First-principles data

Task: estimate the r²SCAN+rVV10 result for AlCl4 [P-1].
Answer: hull distance 58 meV/atom, cohesive energy 3.27 eV/atom and calculated density 2.10 g cm⁻³

Task: estimate the DFT (r2SCAN) result for tetragonal Ti$_{3}$Pd$_{4}$Sb$_{4}$ [#121].
Answer: hull distance 0.0 meV/atom, cohesive energy 4.35 eV/atom, calculated density 7.55 g cm⁻³ and spin-orbit-corrected formation energy per atom -0.653 eV/atom

Task: estimate the DFT (r2SCAN) result for Na2PuO3 [C2/c].
Answer: hull distance 0.0 meV/atom, cohesive energy 4.92 eV/atom, calculated density 6.69 g cm⁻³ and spin-orbit-corrected formation energy per atom -2.621 eV/atom

Task: estimate the DFT (r2SCAN) result for orthorhombic K$_{2}$CdGe$_{2}$O$_{6}$ [#20].
Answer: hull distance 2 meV/atom, cohesive energy 4.32 eV/atom and calculated density 3.91 g cm⁻³

Task: estimate the DFT (r2SCAN) result for monoclinic Na$_{3}$GaCr$_{2}$S$_{6}$ [#12].
Answer: hull distance 39 meV/atom, cohesive energy 3.75 eV/atom and calculated density 3.33 g cm⁻³

Task: estimate the r²SCAN+rVV10 result for C8H11BO4 [P-1].
Answer: hull distance 208 meV/atom, cohesive energy 4.86 eV/atom and calculated density 1.47 g cm⁻³

Q: What does DFT (r2SCAN) give for tetragonal BaPbO$_{3}$ [#140]?
A: The hull distance is 0.0 meV/atom, the cohesive energy is 4.59 eV/atom, the calculated density is 8.27 g cm⁻³ and the spin-orbit-corrected formation energy per atom is -1.863 eV/atom.
Measurements on BaPbO3 (perovskite, Pm-3m) find a density of 8.3 g/cm³.

Q: What does DFT (r2SCAN) give for pyrochlore Gd$_{2}$Ru$_{2}$O$_{7}$?
A: The hull distance is 0.0 meV/atom, the cohesive energy is 6.08 eV/atom and the calculated density is 7.79 g cm⁻³.

Q: What does DFT (r2SCAN) give for NaAgCdS2 [P3m1]?
A: The hull distance is 26 meV/atom, the cohesive energy is 2.93 eV/atom and the calculated density is 4.68 g cm⁻³.

Task: estimate the r²SCAN+rVV10 result for cubic Cs$_{2}$SiBr$_{6}$ [#225].
Answer: hull distance 14 meV/atom, cohesive energy 3.09 eV/atom and calculated density 4.36 g cm⁻³

Q: What does r²SCAN+rVV10 give for Fr3TlO2 [P21/m]?
A: The hull distance is 0.0 meV/atom, the calculated density is 7.56 g cm⁻³ and the spin-orbit-corrected formation energy per atom is -1.135 eV/atom.

Task: estimate the r²SCAN+U result for CaMnO3 [Cmcm].
Answer: hull distance 44 meV/atom and calculated density 4.60 g cm⁻³

Q: What does r²SCAN+U give for Ca2MoO4F [C2/m]?
A: The hull distance is 78 meV/atom and the calculated density is 4.51 g cm⁻³.

Task: estimate the r²SCAN+rVV10 result for monoclinic KCaCdBr$_{5}$ [#15].
Answer: hull distance 58 meV/atom, cohesive energy 3.20 eV/atom and calculated density 3.56 g cm⁻³

Task: estimate the DFT (r2SCAN) result for Cs3TeO3F3 [R3].
Answer: hull distance 0.0 meV/atom, cohesive energy 3.69 eV/atom, calculated density 4.85 g cm⁻³ and spin-orbit-corrected formation energy per atom -2.136 eV/atom

Task: estimate the r²SCAN+U+rVV10 result for K3AgMn2Br8 [P-3m1].
Answer: hull distance 94 meV/atom and calculated density 3.47 g cm⁻³

Task: estimate the r²SCAN+rVV10 result for C6H4N4O2Zn [P212121].
Answer: hull distance 269 meV/atom, cohesive energy 5.04 eV/atom and calculated density 2.06 g cm⁻³

Q: What does r²SCAN+U give for Rb2TlFeO4 [I-4]?
A: The hull distance is 54 meV/atom, the calculated density is 5.54 g cm⁻³ and the spin-orbit-corrected formation energy per atom is -1.428 eV/atom.

Q: What does r²SCAN+rVV10 give for SmB6O8[B(OH)3](OH)5 [P-1] (remark: 4f levels left out)?
A: The hull distance is 0.0 meV/atom and the calculated density is 2.85 g cm⁻³.

Task: estimate the r²SCAN+rVV10 result for monoclinic MnN$_{4}$H$_{8}$Cl$_{2}$ [#12].
Answer: hull distance 145 meV/atom, cohesive energy 3.45 eV/atom and calculated density 2.19 g cm⁻³

Task: estimate the r²SCAN+U result for monoclinic Na$_{3}$CeBr$_{6}$ [#5].
Answer: hull distance 18 meV/atom and calculated density 3.50 g cm⁻³

Q: What does DFT (r2SCAN) give for trigonal RbV$_{2}$AsO$_{8}$ [#147]?
A: The hull distance is 11 meV/atom, the cohesive energy is 5.13 eV/atom and the calculated density is 3.61 g cm⁻³.

Q: What does r²SCAN+rVV10 give for monoclinic C$_{30}$H$_{18}$F$_{12}$N$_{6}$P$_{2}$RhS$_{6}$ [#12]?
A: The hull distance is 256 meV/atom, the cohesive energy is 5.08 eV/atom and the calculated density is 2.03 g cm⁻³.

Q: What does r²SCAN+rVV10 give for monoclinic K$_{2}$CdNpSe$_{4}$ [#10]?
A: The hull distance is 23 meV/atom, the cohesive energy is 3.75 eV/atom and the calculated density is 5.46 g cm⁻³.